| Formula | Theory | Remark | Thermal conductivity at 100 K from Allen-Feldman theory [W/(m K)] | Thermal conductivity at 150 K from Allen-Feldman theory [W/(m K)] | Thermal conductivity at 200 K from Allen-Feldman theory [W/(m K)] | Thermal conductivity at 250 K from Allen-Feldman theory [W/(m K)] | Thermal conductivity at 400 K from Allen-Feldman theory [W/(m K)] | Thermal conductivity at 500 K from Allen-Feldman theory [W/(m K)] |
|---|---|---|---|---|---|---|---|---|
| amorphous Ge38Sb26Se36 | r2SCAN+rVV10 | a learned potential made the glass; this method failed its lab check; its conductivities tend to be low | 0.165 | 0.175 | 0.179 | 0.180 | 0.183 | 0.183 |